compound; space group; functional; result
trigonal Mo2CuAl9; P312; DFT-PBEsol; cell volume V (Z = 1) 178.4 Å³
monoclinic ordered Sr0.5Ca0.5O3; C2; DFT-PBEsol; "cell volume V 208.8 Å³; number of atoms in the cell 16"
hexagonal Li4Al3NbO8; P63/mmc; DFT (r2SCAN); "cell volume V (32 atoms) 268.8 Å³; volume per atom 8.400 Å³"
monoclinic LaAsO3; P21/m; hybrid DFT (HSE06); cell volume V (10 atoms) 141.2 Å³